formula & symmetry & case & functional & remark & result \\
\hline
ordered In$_{0.8}$Ga$_{0.2}$P$_{0.8}$As$_{0.2}$ & #119 & - & HSE06 & - & a 4.132 Å; unit cell dimension c 29.40 Å; calculated density 4.816 g/cm3; mean nearest-neighbor separation 2.518 Å; minimum first-shell coordination distance d$_{min}$ of In 2.548 Å; distance from indium to the furthest atom in its first coordination sphere 2.608 Å \\
MoMnFeAl & #216 & - & r2SCAN & - & a 5.816 Å \\
CaB3O3(OH)5·4H2O & P21/c & - & vdW-DF3-opt2 & it relaxed far from the starting structure & a 8.319 Å; unit-cell parameter b 11.323 Å; unit cell dimension c 10.888 Å; interaxial angle β 113.30 deg \\
SrNiSn2Ge & I4mm & - & r2SCAN & - & a 4.621 Å; unit cell dimension c 10.58 Å; calculated density 6.708 g/cm3; mean nearest-neighbor separation 2.623 Å \\
Zr$_2$TiPtSe$_8$ & #10 & at 2 GPa & r2SCAN+D3(BJ) & - & a 6.218 Å; unit-cell parameter b 3.681 Å; unit cell dimension c 11.74 Å; calculated density 6.534 g/cm3; mean nearest-neighbor separation 2.569 Å; minimum first-shell coordination distance d$_{min}$ of Zr 2.628 Å \\
Cd$_2$HgTe$_3$ & #156 & Zn$_{Cd}$ (site 4 of 4), 1 in 12 & r2SCAN & - & a 4.624 Å; unit cell dimension c 22.63 Å; average distance from the dopant site to its 4 nearest neighbors 2.682 Å; change in average atomic volume -1.122 % \\
Mg$_2$Cu$_3$S$_4$Te & #160 & -3% uniaxial strain along [0001] & r2SCAN & - & a 3.876 Å; unit cell dimension c 47.71 Å; calculated density 3.973 g/cm3; mean nearest-neighbor separation 2.325 Å; minimum first-shell coordination distance d$_{min}$ of Te 2.711 Å; distance from tellurium to the furthest atom in its first coordination sphere 2.811 Å \\
VIn2AlO6 & R3 & - & r2SCAN & - & a 5.222 Å; unit cell dimension c 13.69 Å; calculated density 6.220 g/cm3; mean nearest-neighbor separation 1.971 Å \\